Calculated properties

Rh3Zn5 (space group Im-3m)
functional: r2SCAN+rVV10
volume of the conventional unit cell: 210.9 Å³
number of atoms in the cell: 16

Ir₃Au₂ (space group R-3m)
functional: GGA-PBEsol
volume of the conventional unit cell (hexagonal axes, Z = 3): 227.3 Å³

C14 ScMn₂ (space group P6₃/mmc)
functional: PBE0
volume of the conventional unit cell (Z = 4): 230.9 Å³
volume per atom: 19.24 Å³

ZrTaN (space group P4/nmm)
functional: HSEsol
volume of the conventional unit cell (Z = 2): 84.54 Å³
volume per atom: 14.09 Å³

HfTiCN (space group I4₁md)
functional: r2SCAN+SOC
volume of the conventional unit cell: 176.0 Å³
number of formula units Z: 4
volume per atom: 11.00 Å³

Al₂SiGeTe₆ (space group Cm)
functional: DFT-LDA
volume of the conventional unit cell (20 atoms): 567.8 Å³

K2LiRhF6 (space group Fm-3m)
functional: r²SCAN
volume of the conventional unit cell (40 atoms): 513.9 Å³

ZrCuInAl (space group Pmmm)
functional: GGA-PBEsol
volume of the conventional unit cell (4 atoms): 69.65 Å³

CrFe5Cu2 (space group I4/mmm)
functional: GGA-PBEsol
remark: doubtful
volume of the conventional unit cell: 173.5 Å³
number of atoms in the cell: 16

Co₂ZrSi₂ (space group I4/mmm)
functional: HSE
volume of the conventional unit cell (10 atoms): 131.1 Å³

kagome-staircase nickel orthovanadate
functional: HSE
volume of the conventional unit cell: 555.7 Å³
number of formula units Z: 4

ZnSn₃O₄ (space group I4mm)
functional: PET-OMat-S+D3(BJ) (machine-learned potential)
volume of the conventional unit cell (Z = 2): 273.5 Å³